Computed values

crystal; symmetry; system; theory; remark; result; experiment
AuIn6Sn2; P-62m; -; DFT-r2SCAN; -; DOS(EF) (with SOC) 0.40 per eV per atom; -
C11H19N3O3; P1; -; r2SCAN+rVV10; -; "number of 2p electrons per nitrogen atom in filled states 3.6; nitrogen 2p band centre (filled states only, valence band top at zero) -4.94 eV"; -
B33 nitinol; Cmcm, No. 63; -; DFT-r2SCAN; -; "Wulff shape elongation 1.14; particle flatness (Wulff model) 1.002; percentage area of the main crystallographic form in the equilibrium habit 34 %; weighted surface energy of the Wulff shape 2.15 J/m2; formation energy of a 5-nanometer particle -0.168 eV atom⁻¹; sphericity of the Wulff shape 0.94"; -
NbW4PtAl2; Pm; -; mBEEF; -; density of states N(E) averaged over approximately EF ± 0.2 eV 0.546 states/eV per atom; -
SrBi2O4(100) covered by TaRu(101); -; -; r2SCAN+rVV10; this method failed a lab check: work of separation; work of separation W_sep 1.46 J/m2; -
Y2RhPt3Ge4; P-4m2, No. 115; -; DFT-r2SCAN; -; "hyperbolic bandwidth 0.00 eV; mean ε2 over 800–2500 nm (interband only, no Drude term) 25"; -
ordered W0.5Mo0.5Se0.5S1.5; P-6m2, No. 187; -; r2SCAN+rVV10; -; cell volume per atom 19 Å³/atom; -
CsMn2P6O18; P-1, No. 2; -; r2SCAN+U; -; "number of 5p electrons per cesium atom in filled states 6.0; cesium 5p band centre (filled states only, valence band top at zero) -7.49 eV; number of 3d electrons per manganese atom in filled states 5.0; manganese 3d band centre (filled states only, valence band top at zero) -3.19 eV; number of 3p electrons per phosphorus atom in filled states 1.0; phosphorus 3p band centre (filled states only, valence band top at zero) -6.87 eV"; -
ordered Si0.5Ge0.5; P6_3mc, No. 186; +1% equibiaxial strain in (10-10); DFT (LDA); -; lowest zone-centre optic mode frequency (negative when imaginary) 62.00 cm^-1; -
Zr3Cu4Sn4; I-42m; -; DFT-r2SCAN; -; "ε2^inter(3 eV) 14; ε2^inter(5 eV) 11"; -
osmium tetroxide; C2/c, No. 15; -; r2SCAN+D4; -; ΔHf -1.0 eV atom⁻¹; formation enthalpy = -394.1 kJ/mol
Li4NiPdO6; C2, No. 5; -; r2SCAN+U; -; calculated band gap Eg 1.4 eV; -
NiAg2Zn3; Cmmm, No. 65; -; DFT-r2SCAN; -; "reflectivity for light of wavelength 450 nm 51 %; reflectivity for light of wavelength 550 nm 49 %; reflectivity for light of wavelength 633 nm 65 %; reflectivity for light of wavelength 650 nm 68 %"; -
Ba8Sb4H2O; I4/mmm, No. 139; -; r2SCAN+rVV10; -; "valence-band hole effective mass within the ab plane 0.31 m_e; c-axis hole effective mass 8.7 m_e"; -
La2OSe2; P2_1/c, No. 14; -; DFT-r2SCAN; -; "elastic shear modulus 32.5 GPa; E 84.8 GPa; Poisson's ratio σ 0.31; crystallographic density Dx 6.05 g/cm^3; incompressibility K 72.2 GPa; A^U 0.31"; -
HfAuCuIn; F-43m, No. 216; -; mBEEF; -; "density of states N(E) averaged over approximately EF ± 0.2 eV 0.316 states/eV per atom; ⟨vF⟩ 7.425 10⁵ m/s"; -
Ir2Zn5Ga; Immm; -; DFT-r2SCAN; -; "ε2^inter(0.5 eV) 31; ε2^inter(0.75 eV) 29; ε2^inter(1 eV) 26; ε2^inter(1.25 eV) 30; ε2^inter(1.5 eV) 23; ε2^inter(2 eV) 14"; -
Mg2In2Se4S; P-3m1, No. 164; -; vdW-DF3-opt2; -; ΔHf -0.9 eV atom⁻¹; -
Cd4Hg2SSe5; P3m1; -; DFT-r2SCAN; -; ΔHf -0.6 eV atom⁻¹; -
Sr2LuInTe4; Imma, No. 74; C2/m-ordered, unlike-pair fraction 46%; DFT-PBEsol; -; cell volume per atom 33 Å³/atom; -
Ni_Ti substitutional defect at the Ti3SiC2(0001)//4H-SiC(0001) interface; -; 2D concentration of 3.05×10¹⁴ atoms per cm²; DFT-r2SCAN; "an idealized interface; this method failed its lab check on Si and Ge"; "energy to transfer the dopant from the Ti3SiC2 interior to the interface 0.19 eV; n-type SBH modulation by the interfacial dopant, relative to the undoped contact -0.08 eV"; -
Mg2Au3Al2; C2/m; -; DFT-r2SCAN; -; "hyperbolic bandwidth 0.00 eV; mean ε2 over 800–2500 nm (interband only, no Drude term) 38"; -
MgNi3B2; P6422; -; DFT-r2SCAN; -; "mean αL (1000 K) 11.6 ppm/°C; mean αL (1300 K) 11.8 ppm/°C"; -
FeSi-type PtAl; -; Mn atom occupying a Pt lattice site, sublattice concentration 1/16; DFT-HSE06; -; "density of states N(E) averaged over approximately EF ± 0.4 eV 0.119 states/eV per atom; spin polarisation in the vicinity of the Fermi level -27.47 %; M_tot per cell 4.354 μ_B; maximum site-projected spin moment 4.126 μ_B"; -
CaClI; C2/m, No. 12; uniaxial [001] strain of -3%; r2SCAN+D3(BJ); without LO-TO splitting; top zone-centre optical mode 250 cm^-1; -
ordered Ga0.5Al0.5Sb; P-4m2, No. 115; Al-on-Ga antisite, growth conditions giving the lowest defect formation energy; r2SCAN+rVV10 with HSE06 band edges; -; defect formation enthalpy with the Fermi energy at midgap 0.01 eV; -
BiGaO3; P2_1/c, No. 14; -; DFT-r2SCAN; -; "B/G 1.75; longitudinal wave speed cL 3.55 km/s; shear sound velocity 2.02 km/s; average acoustic velocity 2.24 km/s; Debye temperature 275 K; minimum lattice thermal conductivity 0.72 W/m·K"; -
TlAg(CO3)2; R-3, No. 148; -; r2SCAN with spin–orbit coupling; -; "spin splitting ΔEVB 0.00 meV; spin-splitting parameter α of the valence band 0.00 eV Å; spin-orbit-induced spin splitting in the conduction band 0.00 meV; linear spin-splitting coefficient of the conduction band 0.00 eV Å"; -
LuCuO2; R-3m, No. 166; +1% equibiaxial strain in (10-10); DFT-HSE06; -; perpendicular strain ε⊥ along the (10-10) normal -0.768 %; -
Ca0.375Y0.625VO3; Pnma; random alloy; r2SCAN+U; -; mean abs. μ_spin in V spheres 1.25 μ_B; -
TaW; Cmmm, No. 65; -; DFT-HSE06; -; "density of states N(E) averaged over approximately EF ± 0.2 eV 0.631 states/eV per atom; ⟨vF⟩ 7.311 10⁵ m/s"; -
NbGaCl6; R-3, No. 148; -; DFT-r2SCAN; without LO-TO splitting; top zone-centre optical mode 353 cm^-1; -